First-principles data

Task: estimate the r2SCAN+rVV10 result for monoclinic CsKSiSe2S (C2/m, No. 12).
Answer: calculated direct band gap 2.85 eV

Task: estimate the DFT-r2SCAN result for monoclinic CuZnGaSe3 (Cm, No. 8).
Answer: ε(0) 11.3

Task: estimate the DFT-HSE06 result for the (001) surface of CaHI (P4/nmm) (ending in I over Ca, from the bulk band edges).
Answer: VBM depth below vacuum 6.78 eV

Q: What does r2SCAN+rVV10 with HSE06 band edges give for ML SnS on a NbS2 electrode (remark: this method failed a lab check: a barrier's change between two contacts, against spectra)?
A: The n-type Schottky barrier is 1.89 eV and the p-type Schottky barrier is 0.244 eV.

Task: estimate the r2SCAN with hybrid band edges result for the interface between a-Zr0.9Er0.1O1.67N0.19 and GaN (remark: a learned potential made the glass; 4f levels left out).
Answer: VBO (barrier for holes) 0.562 eV

Q: What does DFT-r2SCAN give for the tetragonal Nb4WSi3 (100) surface (I4/mcm, No. 140)?
A: The specific surface energy is 2.67 J/m².

Q: What does DFT-r2SCAN give for triclinic PdSe2S2 (P-1, No. 2)?
A: The zz component of the Se electric-field-gradient tensor in its principal axis system is 32.4 ×10²¹ V/m², the ηQ(Se) is 0.32, the zz component of the S electric-field-gradient tensor in its principal axis system is 14.4 ×10²¹ V/m², the ηQ(S) is 0.43, the abs(CQ) for S is 24.1 MHz and the highest nuclear quadrupole resonance frequency of sulfur is 12.4 MHz.

Task: estimate the r2SCAN+rVV10 result for a 2D sheet of rhombohedral SiTe (R-3m, No. 166) (2L).
Answer: cleaving energy 0.31 J/m²

Q: What does DFT-r2SCAN give for triclinic Li2MgPdF6 (P1, No. 1)?
A: The zz component of the Mg electric-field-gradient tensor in its principal axis system is -1.73 ×10²¹ V/m², the ηQ(Mg) is 0.37, the abs(CQ) for Mg is 8.31 MHz and the highest nuclear quadrupole resonance frequency of magnesium is 2.43 MHz.

Task: estimate the DFT-r2SCAN result for orthorhombic MgPdAl (Imma, No. 74).
Answer: zz component of the Mg electric-field-gradient tensor in its principal axis system -0.58 ×10²¹ V/m², ηQ(Mg) 0.99, abs(CQ) for Mg 2.79 MHz, highest nuclear quadrupole resonance frequency of magnesium 0.739 MHz, zz component of the Pd electric-field-gradient tensor in its principal axis system -8.28 ×10²¹ V/m² and ηQ(Pd) 0.02

Task: estimate the DFT-r2SCAN result for orthorhombic Mg2Co (Fddd, No. 70) (remark: metallic, and in good metals electrons carry most of the heat).
Answer: B/G 1.94, longitudinal sound velocity 5.72 km/s, transverse acoustic velocity 3.16 km/s, average speed of sound 3.53 km/s, Debye temperature (ΘD) 408 K and minimum phonon thermal conductivity 1.0 W/m·K

Task: estimate the r2SCAN and r2SCAN+rVV10 result for monoclinic C3H9Cl3GaOP (Cc, No. 9).
Answer: high-frequency dielectric constant ε∞ 2.48, ionic permittivity 1.19, refractive index 1.58, birefringence 0.018, optical reflectivity at photon energies below Eg 0.050 and clamped-ion polarisability 18.9 Å³ per formula unit

Q: What does r2SCAN+rVV10 give for tetragonal CsSmSe4 (P4/nbm, No. 125) (remark: 4f moments left out)?
A: The magnetic moment is 0.00 Bohr magnetons per atom.

Q: What does DFT-HSE06 give for tetragonal VGeSb (I4mm, No. 107) (cell parameters taken from VGeAs) (remark: without LO-TO splitting)?
A: The top zone-centre optical mode is 319 1/cm.

Q: What does r2SCAN+rVV10 give for BaCuBSe3 (C2/m)?
A: The E_f is -0.88 eV/atom.

Q: What does DFT-r2SCAN give for monoclinic Sr3Au3Ga8 (C2/m, No. 12)?
A: The optical reflectivity R at 450 nm is 60 %, the optical reflectivity R at 550 nm is 62 %, the optical reflectivity R at 633 nm is 66 % and the optical reflectivity R at 650 nm is 67 %.

Q: What does DFT-HSE06 give for the hexagonal BaTiO3 (10-11) surface (P63/mmc, No. 194) (O (out of BaO3) termination above Ba, from the bulk band edges)?
A: The VBM depth below vacuum is 5.71 eV.

Q: What does DFT-r2SCAN give for MnGe4Se5 (I4)?
A: The mean atomic volume is 22.5 Å3/atom.

Q: What does DFT-r2SCAN give for orthorhombic Ga2Al3P3As2 (Imm2, No. 44)?
A: The unit-cell edge length a is 3.924 Å, the unit-cell edge length b is 19.62 Å, the cell length c is 5.548 Å, the ρ is 3.603 g/cm3 and the average nearest-neighbor distance is 2.383 Å.

Q: What does r2SCAN+U+rVV10 give for V3O5 (P2/c)?
A: The ρ is 4.73 g/cm3 and the decomposition energy (negative if stable) is -10 meV per atom.
When it is measured, the density is 4.73 g/cm³.

Q: What does DFT-r2SCAN give for ScHfPd6 (Fm-3m)?
A: The shear modulus G is 84 GPa and the E is 219 GPa.

Task: estimate the r2SCAN+U result for triclinic Zn2FeWO6 (P1, No. 1).
Answer: convex hull distance ΔE_hull 64 meV per atom and ρ 7.11 g/cm3

Q: What does r2SCAN+rVV10 give for W(110) bonded to TiAl-terminated Ti3AlN(001) (antiperovskite structure)?
A: The ideal work of separation (W_sep) is 4.19 J/m², the work of adhesion (lesser of the work of separation and twice the metal surface energy) is 4.19 J/m², the Young contact angle θY is 86.0 ° and the interfacial separation is 2.24 Å.

Task: estimate the DFT-r2SCAN result for hexagonal Yb3Ge5 (P-62m, No. 189).
Answer: unscreened Drude plasma energy 2.76 eV, lowest plasmon energy 14.96 eV, percentage of solar radiation absorbed by an opaque slab 44 %, luminous transmittance of a 10 nm thick film 17 %, bandwidth of hyperbolic dispersion 0.00 eV and average interband ε₂ between 800 and 2500 nm 35

Q: What does DFT-r2SCAN give for monoclinic RbGeH3 (P21/m, No. 11)?
A: The electron DOS effective mass is 0.72 m₀, the electron effective density of states (Nc) at room temperature is 1.5e+19 per cm³, the energy difference between the first and second conduction bands is 0.58 eV, the hole eff. mass is 1.2 m₀, the valence band DOS mass is 1.4 m₀ and the effective DOS Nv (T = 300 K) is 4.2e+19 per cm³.

Task: estimate the r2SCAN+U result for orthorhombic TlAcFe2O6 (Imm2, No. 44).
Answer: convex hull distance ΔE_hull 45 meV per atom, ρ 8.70 g/cm3 and SOC-corrected formation energy -2.011 eV/atom

Q: What does HSE06 + spin-orbit coupling give for holes in the valence band of cubic Sc4C3 (I-43d, No. 220)?
A: The S (300 K, doping 1e+18 cm⁻³) is 410 μV/K, the S (300 K, doping 1e+19 cm⁻³) is 219 μV/K and the S (300 K, doping 1e+20 cm⁻³) is 72 μV/K.

Task: estimate the r2SCAN+rVV10 result for Y3Sc2Sb3 (P63/mcm).
Answer: per-atom electron population of the occupied Y(4d) states 2.2, centroid of the occupied Y 4d PDOS (EF = 0) -1.97 eV, per-atom electron population of the occupied Sc(3d) states 2.0, centroid of the occupied Sc 3d PDOS (EF = 0) -1.64 eV, per-atom electron population of the occupied Sb(5s) states 1.5 and centroid of the occupied Sb 5s PDOS (EF = 0) -10.05 eV

Task: estimate the BEEF-vdW result for cubic WMo2Cr (F-43m, No. 216).
Answer: isotropic aggregate VP 5.968 km/s, vt (polycrystal) 3.191 km/s and Debye temperature from elastic wave velocities 430.8 K

Task: estimate the r2SCAN+rVV10 result for triclinic Cs2Hg3Ge2S8 (P-1, No. 2) (evaluated at temperature T = 300 K).
Answer: cubic anharmonicity of the forces at classical thermal amplitudes as a percentage of the harmonic term 20, percent of heat-carrying phonon scattering due to four-phonon processes 23 and wave-like tunneling share of κL in percent 27

Task: estimate the DFT-r2SCAN result for orthorhombic SrZnAl (Pnma, No. 62).
Answer: per-atom electron population of the occupied Zn(3d) states 10, centroid of the occupied Zn 3d PDOS (EF = 0) -7.17 eV, per-atom electron population of the occupied Al(3p) states 3.2 and centroid of the occupied Al 3p PDOS (EF = 0) -1.63 eV

Q: What does DFT-r2SCAN give for Mg7TiNbO6N3 (P3m1)?
A: The plasma energy (minimum over polarisation directions) is 0.01 eV, the median-to-maximum ratio of the plasma frequencies along the three principal axes is 1, the flat-surface absorptance averaged over the solar spectrum is 67 %, the visible light transmission (VLT) at 200 nm film thickness is 1 %, the Q_LSP (−ε′/ε″) at 555 nm is 0.00 and the power reflection coefficient at 555 nm is 19 %.